Computed values

compound  functional  remark  result
Sn0.125Si0.875/Ge0.96875Si0.03125 interface (substrate: Ge(001))  HSE06+SOC  -  conduction band offset Ec(Si0.03125Ge0.96875) − Ec(Si0.875Sn0.125) 0.480 eV; calculated band gap Eg of Ge0.96875Si0.03125 0.733 eV
BaTi0.75Sn0.25O3/Sr0.5Ba0.5TiO3 interface (substrate: BaTi0.75Sn0.25O3(001))  a dielectric-dependent hybrid+SOC  this method failed a lab check: barrier for electrons  conduction band offset Ec(Ba0.5Sr0.5TiO3) − Ec(BaSn0.25Ti0.75O3) 0.0119 eV
In0.0625Al0.9375As0.25Sb0.75/Ga0.5Al0.5Sb interface (substrate: Al0.25Ga0.75Sb(001))  HSE06+SOC  -  conduction band offset Ec(Al0.5Ga0.5Sb) − Ec(In0.0625Al0.9375As0.25Sb0.75) 0.060 eV; valence band offset Ev(In0.0625Al0.9375As0.25Sb0.75) − Ev(Al0.5Ga0.5Sb) -0.280 eV; calculated band gap Eg of In0.0625Al0.9375As0.25Sb0.75 1.406 eV; calculated band gap Eg of Ga0.5Al0.5Sb 1.187 eV
In0.1875Al0.125Ga0.6875As0.875Sb0.125/GaAs on GaAs(001)  HSE06+SOC  -  conduction band offset Ec(GaAs) − Ec(In0.1875Al0.125Ga0.6875As0.875Sb0.125) 0.0637 eV; valence band offset Ev(In0.1875Al0.125Ga0.6875As0.875Sb0.125) − Ev(GaAs) 0.241 eV; calculated band gap Eg of In0.1875Al0.125Ga0.6875As0.875Sb0.125 1.00 eV; calculated band gap Eg of GaAs 1.30 eV
gallium arsenide/In0.5Ga0.5As0.0625P0.9375 interface (substrate: GaAs(001))  HSE06+SOC  -  conduction band offset Ec(In0.5Ga0.5As0.0625P0.9375) − Ec(GaAs) 0.140 eV; valence band offset Ev(GaAs) − Ev(In0.5Ga0.5As0.0625P0.9375) 0.412 eV; calculated band gap Eg of GaAs 1.30 eV; calculated band gap Eg of In0.5Ga0.5As0.0625P0.9375 1.86 eV
In0.375Al0.625As/AlAs0.4375Sb0.5625 on AlAs0.4375Sb0.5625(001)  HSE06+SOC  -  conduction band offset Ec(AlAs0.4375Sb0.5625) − Ec(In0.375Al0.625As) 0.277 eV; valence band offset Ev(In0.375Al0.625As) − Ev(AlAs0.4375Sb0.5625) -0.247 eV; calculated band gap Eg of In0.375Al0.625As 1.486 eV; calculated band gap Eg of AlAs0.4375Sb0.5625 1.515 eV
Ge0.875Si0.125/Mg0.9375Zn0.0625S interface (substrate: Ge(110))  HSE06+SOC  this method failed a lab check: barrier for electrons  conduction band offset Ec(Zn0.0625Mg0.9375S) − Ec(Si0.125Ge0.875) 0.464 eV
Zn0.8125Mg0.1875O/Zn0.625Mg0.375O interface (substrate: ZnO(0001))  HSE06+SOC  -  conduction band offset Ec(Mg0.375Zn0.625O) − Ec(Mg0.1875Zn0.8125O) 0.263 eV; calculated band gap Eg of Zn0.8125Mg0.1875O 2.86 eV; calculated band gap Eg of Zn0.625Mg0.375O 3.34 eV
ZnTe0.125Se0.875/Mg0.75Hg0.25S interface (substrate: ZnSe(110))  HSE06+SOC  -  conduction band offset Ec(Hg0.25Mg0.75S) − Ec(ZnSe0.875Te0.125) -0.376 eV; valence band offset Ev(ZnSe0.875Te0.125) − Ev(Hg0.25Mg0.75S) 1.186 eV; calculated band gap Eg of ZnTe0.125Se0.875 2.083 eV; calculated band gap Eg of Mg0.75Hg0.25S 2.893 eV
Ge0.59375Si0.40625/Sn0.0625Si0.9375 interface (substrate: Si(001))  HSE06+SOC  -  conduction band offset Ec(Si0.9375Sn0.0625) − Ec(Si0.40625Ge0.59375) -0.233 eV; valence band offset Ev(Si0.40625Ge0.59375) − Ev(Si0.9375Sn0.0625) 0.366 eV; calculated band gap Eg of Ge0.59375Si0.40625 0.713 eV; calculated band gap Eg of Sn0.0625Si0.9375 0.846 eV
Ga0.5In0.5P/In0.5Al0.5As0.75P0.25 interface (substrate: GaAs(001))  HSE06+SOC  -  conduction band offset Ec(In0.5Al0.5As0.75P0.25) − Ec(In0.5Ga0.5P) 0.0411 eV; valence band offset Ev(In0.5Ga0.5P) − Ev(In0.5Al0.5As0.75P0.25) -0.229 eV; calculated band gap Eg of Ga0.5In0.5P 1.94 eV; calculated band gap Eg of In0.5Al0.5As0.75P0.25 1.75 eV
Ge0.46875Si0.53125/silicon interface (substrate: Ge(001))  HSE06+SOC  -  conduction band offset Ec(Si) − Ec(Si0.53125Ge0.46875) -0.399 eV; valence band offset Ev(Si0.53125Ge0.46875) − Ev(Si) 0.222 eV; calculated band gap Eg of Ge0.46875Si0.53125 0.646 eV; calculated band gap Eg of Si 0.469 eV
Al0.6875Ga0.3125P/GaAs0.5P0.5 on Al0.0625Ga0.9375P(001)  HSE06+SOC  -  conduction band offset Ec(GaAs0.5P0.5) − Ec(Al0.6875Ga0.3125P) 0.410 eV; valence band offset Ev(Al0.6875Ga0.3125P) − Ev(GaAs0.5P0.5) -0.797 eV; calculated band gap Eg of Al0.6875Ga0.3125P 2.206 eV; calculated band gap Eg of GaAs0.5P0.5 1.819 eV
GaAs0.9375Sb0.0625/Al0.4375Ga0.5625As on In0.6875Al0.3125P(001)  HSE06+SOC  -  conduction band offset Ec(Al0.4375Ga0.5625As) − Ec(GaAs0.9375Sb0.0625) 0.428 eV; valence band offset Ev(GaAs0.9375Sb0.0625) − Ev(Al0.4375Ga0.5625As) 0.312 eV; calculated band gap Eg of GaAs0.9375Sb0.0625 0.938 eV; calculated band gap Eg of Al0.4375Ga0.5625As 1.678 eV
magnesium selenide/Al0.25In0.75P interface (substrate: In0.3125Ga0.6875As(110))  HSE06+SOC  this method failed a lab check: barrier for electrons  conduction band offset Ec(In0.75Al0.25P) − Ec(MgSe) -0.367 eV
β-Ga1.75In0.25O3/β-Ga1.25Al0.75O3 interface (substrate: β-Ga2O3(001))  a dielectric-dependent hybrid+SOC  -  conduction band offset Ec(β-Ga1.25Al0.75O3) − Ec(β-Ga1.75In0.25O3) 0.815 eV; calculated band gap Eg of β-Ga1.75In0.25O3 4.863 eV; calculated band gap Eg of β-Ga1.25Al0.75O3 5.714 eV